| formula | symmetry | functional | result |
|---|---|---|---|
| SnCa₂O₄ | Pbam | r2SCAN | u_rms(O) along a at 298 K 0.074 Å; square root of the b-axis mean-square displacement of O at 298 K 0.078 Å; square root of the c-axis mean-square displacement (MSD) of O at 298 K 0.073 Å |
| GaNbO4 | C2/m | r2SCAN | u_rms(Ga) along a at 298 K 0.072 Å; square root of the b-axis mean-square displacement of Ga at 298 K 0.065 Å; square root of the c-axis mean-square displacement (MSD) of Ga at 298 K 0.065 Å; u_rms(Nb) along a at 298 K 0.066 Å; square root of the b-axis mean-square displacement of Nb at 298 K 0.056 Å; square root of the c-axis mean-square displacement (MSD) of Nb at 298 K 0.060 Å |
| FeAsP | Pmn2₁ | r2SCAN | u_rms(P) along a at 298 K 0.063 Å; square root of the b-axis mean-square displacement of P at 298 K 0.057 Å; square root of the c-axis mean-square displacement (MSD) of P at 298 K 0.055 Å |
| SrAgTeF | P4/nmm | r2SCAN | square root of the c-axis mean-square displacement (MSD) of Ag at 298 K 0.147 Å; Ag RMS displacement ⊥ c at 298 K 0.153 Å; square root of the c-axis mean-square displacement (MSD) of Sr at 298 K 0.118 Å; Sr RMS displacement ⊥ c at 298 K 0.099 Å; square root of the c-axis mean-square displacement (MSD) of Te at 298 K 0.111 Å; Te RMS displacement ⊥ c at 298 K 0.105 Å |
| CaZnSiO4·H2O | Cc | r2SCAN | u_rms(Ca) along a at 298 K 0.086 Å; square root of the b-axis mean-square displacement of Ca at 298 K 0.083 Å; square root of the c-axis mean-square displacement (MSD) of Ca at 298 K 0.080 Å; u_rms(Zn) along a at 298 K 0.088 Å; square root of the b-axis mean-square displacement of Zn at 298 K 0.079 Å; square root of the c-axis mean-square displacement (MSD) of Zn at 298 K 0.088 Å |
| AlGaZnTe₄ | I-4 | r2SCAN+rVV10 | square root of the c-axis mean-square displacement (MSD) of Zn at 298 K 0.126 Å; Zn RMS displacement ⊥ c at 298 K 0.121 Å; square root of the c-axis mean-square displacement (MSD) of Ga at 298 K 0.112 Å; Ga RMS displacement ⊥ c at 298 K 0.109 Å; square root of the c-axis mean-square displacement (MSD) of Al at 298 K 0.105 Å; Al RMS displacement ⊥ c at 298 K 0.116 Å |
| TiOCl | Pmmn | r2SCAN+U+rVV10 | u_rms(Cl) along a at 298 K 0.093 Å; square root of the b-axis mean-square displacement of Cl at 298 K 0.164 Å; square root of the c-axis mean-square displacement (MSD) of Cl at 298 K 0.100 Å |
| CrTi6O12 | P-1 | r2SCAN+U | u_rms(Cr) along a at 298 K 0.054 Å; square root of the b-axis mean-square displacement of Cr at 298 K 0.057 Å; square root of the c-axis mean-square displacement (MSD) of Cr at 298 K 0.056 Å; u_rms(Ti) along a at 298 K 0.068 Å; square root of the b-axis mean-square displacement of Ti at 298 K 0.068 Å; square root of the c-axis mean-square displacement (MSD) of Ti at 298 K 0.064 Å |
| ZrCoGa | P-62m | r2SCAN | square root of the c-axis mean-square displacement (MSD) of Zr at 298 K 0.064 Å; Zr RMS displacement ⊥ c at 298 K 0.072 Å; square root of the c-axis mean-square displacement (MSD) of Co at 298 K 0.078 Å; Co RMS displacement ⊥ c at 298 K 0.069 Å; square root of the c-axis mean-square displacement (MSD) of Ga at 298 K 0.082 Å; Ga RMS displacement ⊥ c at 298 K 0.072 Å |
| CuMgLaP₂ | P3m1 | r2SCAN | square root of the c-axis mean-square displacement (MSD) of P at 298 K 0.083 Å; P RMS displacement ⊥ c at 298 K 0.080 Å |
| Ca₅Si₃ | I4/mcm | r2SCAN | square root of the c-axis mean-square displacement (MSD) of Ca at 298 K 0.122 Å; Ca RMS displacement ⊥ c at 298 K 0.104 Å; square root of the c-axis mean-square displacement (MSD) of Si at 298 K 0.109 Å; Si RMS displacement ⊥ c at 298 K 0.094 Å |
| Al₂EuS₄ | Cccm | r2SCAN | u_rms(Eu) along a at 298 K 0.124 Å; square root of the b-axis mean-square displacement of Eu at 298 K 0.104 Å; square root of the c-axis mean-square displacement (MSD) of Eu at 298 K 0.101 Å; u_rms(Al) along a at 298 K 0.077 Å; square root of the b-axis mean-square displacement of Al at 298 K 0.103 Å; square root of the c-axis mean-square displacement (MSD) of Al at 298 K 0.104 Å |